Calculated properties

r²SCAN+rVV10 predicts that K2TeBr6 (P4/mnc) has an energy above hull (E_hull) of 8 meV/atom, an atomization energy per atom of 2.62 eV per atom, a crystallographic density D_x of 3.85 g cm⁻³ and a heat of formation with spin-orbit effects included of -1.139 eV per atom.

r²SCAN+U+rVV10 gives CoMoO6Po (No. 18) an energy above hull (E_hull) of 32 meV/atom, a crystallographic density D_x of 6.56 g cm⁻³ and a heat of formation with spin-orbit effects included of -1.475 eV per atom.

r²SCAN+U predicts that Ba3CoMn2O9 (No. 12) has an energy above hull (E_hull) of 0.0 meV/atom and a crystallographic density D_x of 6.24 g cm⁻³.

r²SCAN+rVV10 predicts that Y4OsBr4 (C2/c) has an energy above hull (E_hull) of 0.0 meV/atom, an atomization energy per atom of 5.01 eV per atom, a crystallographic density D_x of 5.64 g cm⁻³ and a heat of formation with spin-orbit effects included of -1.459 eV per atom.